HSE gives orthorhombic Ag5PSe4Cl2 (space group Amm2, orthorhombic) a calculated least direct gap of 2.10 eV and a calculated band gap with spin-orbit coupling of 1.82 eV.
r2SCAN+rVV10 gives orthorhombic BaSrMnS3 (space group Pnma, orthorhombic) an energy above hull of 29 meV/atom, a cohesive energy of 4.83 eV/atom and a density of 4.12 g/cm³.
LDA predicts that tetragonal ordered Mg0.5Cd0.5S (space group P4/mmm, tetragonal) (on the lattice of MgCdSe2) has a bulk modulus of 46 GPa.
r2SCAN+U gives tetragonal CH3CeO7S (space group P41, tetragonal) an energy above hull of 42 meV/atom and a density of 3.46 g/cm³.
r²SCAN gives tetragonal Sc3Bi (space group I4/mmm, tetragonal) a resistivity times mean free path along worst axis of 42.8 ×10⁻¹⁶ Ω m² and a spin polarisation of current of 26 %.
r2SCAN+rVV10 predicts that a-Ge36Se32Te32 (remark: a learned potential made the glass) has a mean Born charge (Ge) of 2.24 e, a mean Born charge (Se) of -1.65 e and a mean Born charge (Te) of -0.92 e.
HSE predicts that zircon-type YVO4 has a hole mass (harmonic mean over directions) of 4.139 m_e.
GGA-PBEsol gives a Ge dopant on a Si site (next to 2 Pd, 4 Pt and 2 Si) in orthorhombic PtPdSi2 (space group Pmc21, orthorhombic) (25% Ge) a density of states within about 0.4 eV of the Fermi level of 0.259 states/eV per atom.
DD-RSH-CAM predicts that Cu vacancy in Cu2MgSnS4 (space group I-42m) has a transition level above valence band (0/-1) of 0.11 eV and a transition level below conduction band (0/-1) of 1.96 eV.
GGA-PBEsol gives NiAs-type ScTe (space group P63/mmc) a density of 5.84 g/cm³, an energy above competing phases of -22 meV/atom and a states at Fermi level of 0.79 per eV per atom. Experiment gives it a density of 5.65 g/cm³ (hexagonal, 298 K).
HSE gives tetragonal LaRuCoAs2 (space group I-4m2, tetragonal) (on the lattice of SrRuCoAs2) a calculated band gap of 0.0 eV.
r2SCAN+rVV10 predicts that triclinic C22H12F8N6NiO2 (space group P-1, triclinic) has an electrons per atom (filled shells, N 2p) of 3.8, a band centre from the valence band top (filled shells, N 2p) of -4.73 eV, an electrons per atom (filled shells, H 1s) of 0.7, a band centre from the valence band top (filled shells, H 1s) of -5.55 eV, an electrons per atom (filled shells, F 2p) of 5.1 and a band centre from the valence band top (filled shells, F 2p) of -7.04 eV.